Calculated properties

r²SCAN predicts that ZrNiPtZn in F-43m has a mean Bader atomic volume of zirconium of 12.4 Å^3, a mean Bader atomic volume of nickel of 14.4 Å^3, a mean Bader atomic volume of platinum of 22.0 Å^3 and a mean Bader atomic volume of zinc of 12.5 Å^3.
r²SCAN gives ScHfMo4 in F-43m a mean Bader atomic volume of scandium of 11.0 Å^3, a mean Bader atomic volume of hafnium of 15.8 Å^3 and a mean Bader atomic volume of molybdenum of 20.3 Å^3.
r2SCAN+U predicts that Rb3Co(NO3)Cl4 in Pnma has a mean Bader atomic volume of rubidium of 27.7 Å^3, a mean Bader atomic volume of cobalt of 12.8 Å^3, a mean Bader atomic volume of nitrogen of 6.0 Å^3, a mean Bader atomic volume of chlorine of 36.1 Å^3 and a mean Bader atomic volume of oxygen of 16.4 Å^3.
r²SCAN predicts that SrAg2 in Imma has a mean Bader atomic volume of strontium of 20.5 Å^3 and a mean Bader atomic volume of silver of 28.0 Å^3.
r2SCAN+rVV10 gives C20H13Br2P in P-1 a mean Bader atomic volume of carbon of 11.3 Å^3, a mean Bader atomic volume of hydrogen of 6.7 Å^3, a mean Bader atomic volume of phosphorus of 18.8 Å^3 and a mean Bader atomic volume of bromine of 35.3 Å^3.
r²SCAN predicts that SrBiPaO2 in I4mm has a mean Bader atomic volume of strontium of 17.9 Å^3, a mean Bader atomic volume of bismuth of 41.9 Å^3, a mean Bader atomic volume of protactinium of 19.3 Å^3 and a mean Bader atomic volume of oxygen of 13.1 Å^3.
r2SCAN+rVV10 gives Ge2SiAs3 in C2/m a mean Bader atomic volume of germanium of 19.2 Å^3, a mean Bader atomic volume of silicon of 16.3 Å^3 and a mean Bader atomic volume of arsenic of 28.6 Å^3.
r²SCAN predicts that BaCaPdSi3 in Fmmm has a mean Bader atomic volume of barium of 25.6 Å^3, a mean Bader atomic volume of calcium of 15.4 Å^3, a mean Bader atomic volume of palladium of 27.5 Å^3 and a mean Bader atomic volume of silicon of 24.3 Å^3.
r2SCAN+rVV10 predicts that K4(CO3)2·3H2O in C2/c has a mean Bader atomic volume of potassium of 18.6 Å^3, a mean Bader atomic volume of hydrogen of 1.7 Å^3, a mean Bader atomic volume of carbon of 3.3 Å^3 and a mean Bader atomic volume of oxygen of 16.7 Å^3.
r²SCAN gives CaFeRuGe2 in I-4m2 a mean Bader atomic volume of calcium of 13.2 Å^3, a mean Bader atomic volume of iron of 13.5 Å^3, a mean Bader atomic volume of ruthenium of 20.0 Å^3 and a mean Bader atomic volume of germanium of 20.2 Å^3.
r2SCAN+rVV10 predicts that Cs2Gd2SeS3 in P3m1 has a mean Bader atomic volume of cesium of 35.8 Å^3, a mean Bader atomic volume of gadolinium of 17.2 Å^3, a mean Bader atomic volume of selenium of 36.0 Å^3 and a mean Bader atomic volume of sulfur of 32.7 Å^3.
r²SCAN gives V3Te4 in C2/m a mean Bader atomic volume of vanadium of 12.4 Å^3 and a mean Bader atomic volume of tellurium of 33.6 Å^3.
r2SCAN+rVV10 predicts that PuS2Cl2 in C2/m has a mean Bader atomic volume of plutonium of 17.9 Å^3, a mean Bader atomic volume of sulfur of 27.0 Å^3 and a mean Bader atomic volume of chlorine of 29.4 Å^3.
r²SCAN gives HgCdOSe in Pca21 a mean Bader atomic volume of mercury of 24.0 Å^3, a mean Bader atomic volume of cadmium of 18.6 Å^3, a mean Bader atomic volume of oxygen of 14.2 Å^3 and a mean Bader atomic volume of selenium of 29.0 Å^3.
r²SCAN gives BaMg3Zn2 in P6/mmm a mean Bader atomic volume of barium of 29.9 Å^3, a mean Bader atomic volume of magnesium of 12.9 Å^3 and a mean Bader atomic volume of zinc of 40.8 Å^3.
r2SCAN+rVV10 predicts that KYMgSe3 in Cmcm has a mean Bader atomic volume of potassium of 22.4 Å^3, a mean Bader atomic volume of yttrium of 15.3 Å^3, a mean Bader atomic volume of magnesium of 6.2 Å^3 and a mean Bader atomic volume of selenium of 41.5 Å^3.
r²SCAN gives Ca3GaO in Pm-3m a mean Bader atomic volume of calcium of 14.8 Å^3, a mean Bader atomic volume of gallium of 48.2 Å^3 and a mean Bader atomic volume of oxygen of 15.9 Å^3.
r²SCAN gives CaIrGe in P21/c a mean Bader atomic volume of calcium of 13.3 Å^3, a mean Bader atomic volume of iridium of 26.7 Å^3 and a mean Bader atomic volume of germanium of 19.8 Å^3.
r²SCAN gives HfTiGe2Sb2 in P4mm a mean Bader atomic volume of hafnium of 14.7 Å^3, a mean Bader atomic volume of titanium of 11.1 Å^3, a mean Bader atomic volume of germanium of 19.6 Å^3 and a mean Bader atomic volume of antimony of 26.8 Å^3.
r²SCAN gives ZrCo2Ni4 in I4/mmm a mean Bader atomic volume of zirconium of 12.7 Å^3, a mean Bader atomic volume of cobalt of 11.2 Å^3 and a mean Bader atomic volume of nickel of 12.4 Å^3.
r²SCAN gives Ti2Ni9Ge in P4/mmm a mean Bader atomic volume of titanium of 8.8 Å^3, a mean Bader atomic volume of nickel of 11.7 Å^3 and a mean Bader atomic volume of germanium of 12.5 Å^3.
r²SCAN predicts that Mn2Si in P-62m has a mean Bader atomic volume of manganese of 11.7 Å^3 and a mean Bader atomic volume of silicon of 15.6 Å^3.
r2SCAN+rVV10 gives Sr6BiSb2I3 in C2/m a mean Bader atomic volume of strontium of 22.0 Å^3, a mean Bader atomic volume of bismuth of 59.6 Å^3, a mean Bader atomic volume of antimony of 57.7 Å^3 and a mean Bader atomic volume of iodine of 56.1 Å^3.
r2SCAN+rVV10 gives C10H5FO3 in P-1 a mean Bader atomic volume of carbon of 9.1 Å^3, a mean Bader atomic volume of hydrogen of 5.7 Å^3, a mean Bader atomic volume of oxygen of 16.1 Å^3 and a mean Bader atomic volume of fluorine of 15.2 Å^3.
r2SCAN+rVV10 gives Ga2SnBi2 in I4/mmm a mean Bader atomic volume of gallium of 20.4 Å^3, a mean Bader atomic volume of tin of 26.9 Å^3 and a mean Bader atomic volume of bismuth of 30.5 Å^3.
r²SCAN predicts that BaCa2Au4 in Immm has a mean Bader atomic volume of barium of 25.9 Å^3, a mean Bader atomic volume of calcium of 14.7 Å^3 and a mean Bader atomic volume of gold of 32.8 Å^3.
r2SCAN+rVV10 gives Ba2ZnBiSb in P21/m a mean Bader atomic volume of barium of 30.9 Å^3, a mean Bader atomic volume of zinc of 18.9 Å^3, a mean Bader atomic volume of bismuth of 48.4 Å^3 and a mean Bader atomic volume of antimony of 54.1 Å^3.
r²SCAN gives Si64F in P-43m a mean Bader atomic volume of silicon of 20.1 Å^3 and a mean Bader atomic volume of fluorine of 10.5 Å^3.
r²SCAN gives In6Ga in C2/m a mean Bader atomic volume of indium of 26.2 Å^3 and a mean Bader atomic volume of gallium of 22.4 Å^3.
r2SCAN+rVV10 gives Rb3Tl4InI8 in R-3m a mean Bader atomic volume of rubidium of 29.8 Å^3, a mean Bader atomic volume of thallium of 34.5 Å^3, a mean Bader atomic volume of indium of 34.6 Å^3 and a mean Bader atomic volume of iodine of 55.8 Å^3.
r2SCAN+rVV10 predicts that In2GaAlSe6 in C2/c has a mean Bader atomic volume of indium of 17.8 Å^3, a mean Bader atomic volume of gallium of 14.5 Å^3, a mean Bader atomic volume of aluminum of 6.2 Å^3 and a mean Bader atomic volume of selenium of 33.6 Å^3.
r²SCAN gives Pt4CuZn5 in P4/mmm a mean Bader atomic volume of platinum of 18.2 Å^3, a mean Bader atomic volume of copper of 12.9 Å^3 and a mean Bader atomic volume of zinc of 10.5 Å^3.